Computed values

With r2SCAN+rVV10, we obtain for TiBeCs2S4 [Fddd, orthorhombic] an electron mass (along a) of 0.85 m_e, an electron mass (along b) of 3.4 m_e and an electron mass (along c) of 3.7 m_e. Calculations on ordered Mg0.5Zn0.5O [R3m, rhombohedral] with PET-OMat-S+D3(BJ) (machine-learned potential) yield a volume of 12.0 Å³ per atom. With r2SCAN+rVV10, we obtain for Fm-3m NiSi2 (110) grown on R-3m B6P (01-12) a shortest distance across of 1.96 Å and an interface dipole of 0.0952 eV. With DFT (r2SCAN), we obtain for VIrSi [F-43m] a volume of 15.5 Å³ per atom. Calculations on Pt6Pd2V [C2/m, monoclinic] with DFT (r2SCAN) yield a formation energy of -0.23 eV per atom. With r2SCAN with HSE06 band edges, we obtain for an O(i) center in ordered Hf0.75Zr0.25O2 [P-1, triclinic] a unpaired electrons (charge +2) of 0.00, a unpaired electrons (charge +1) of 1, a unpaired electrons (charge 0) of 0.00 and a unpaired electrons (charge -2) of 0.00. Calculations on hole-type charge carriers in Li3VO4·6H2O [R3, rhombohedral] with r2SCAN+SOC (remark: The holes are so heavy that they may hop rather than move in bands, which the calculation assumes) yield a Seebeck coefficient at 900 K (doping 1e+18 per cm³) of 881 μV/K, a Seebeck coefficient at 900 K (doping 1e+19 per cm³) of 683 μV/K, a Seebeck coefficient at 900 K (doping 1e+20 per cm³) of 484 μV/K and a Seebeck coefficient at 900 K (doping 1e+21 per cm³) of 284 μV/K. Calculations on Sn3Sb2As [I4/mmm] with r2SCAN+rVV10 (remark: metallic, and in good metals electrons carry most of the heat) yield a bulk over shear modulus of 1.79, a longitudinal sound speed of 4.02 km/s, a transverse sound speed of 2.28 km/s, a mean sound speed of 2.53 km/s, a Debye temperature of 252 K and a minimum lattice thermal conductivity of 0.53 W/(m K).